Simulation summary

B20 iron monogermanide by LAK → enthalpy of formation 0.27 eV atom⁻¹
Hf3NbC2Si2 [P-6m2] by PET-MAD-S 1.6 (machine-learned potential) → enthalpy of formation -0.81 eV atom⁻¹
Na2Cu2SnS4 [C2/m] by DFT-r2SCAN → enthalpy of formation -0.73 eV atom⁻¹
Ti3Ir8Ga [#123] by DFT-r2SCAN → enthalpy of formation -0.81 eV atom⁻¹
CaLa2SnN [#123] by DFT-r2SCAN → enthalpy of formation -1.14 eV atom⁻¹
Bi6AsO12 [#148] by DFT-r2SCAN → enthalpy of formation -1.20 eV atom⁻¹
GaAl2B2As5 [#44] by PET-OMAD-S (machine-learned potential) → enthalpy of formation -0.09 eV atom⁻¹
Rb2HgO2 [#139] by DFT (LDA) (remark: doubtful: it includes the strain energy of another functional's geometry) → enthalpy of formation -1.18 eV atom⁻¹
Sc2HBr3 [#12] by r²SCAN+rVV10 → enthalpy of formation -1.50 eV atom⁻¹
LaYGaIn [#216] by PET-OMAD-S (machine-learned potential) → enthalpy of formation -0.54 eV atom⁻¹
BeHg3S4 [#121] by PET-OMat-S (machine-learned potential) → enthalpy of formation -0.33 eV atom⁻¹
YIn3S6 [#11] by DFT-r2SCAN → enthalpy of formation -1.14 eV atom⁻¹
YRhP [#189] by PET-OMat-S (machine-learned potential) → enthalpy of formation -1.25 eV atom⁻¹
HfZrGe2Sb2 [#74] by AM05 (remark: doubtful: it includes the strain energy of another functional's geometry) → enthalpy of formation -0.61 eV atom⁻¹
Zr6CN5 [#162] by DFT-HSE06 → enthalpy of formation -1.66 eV atom⁻¹
SrAg6Zn6 [#71] by DFT-r2SCAN → enthalpy of formation -0.14 eV atom⁻¹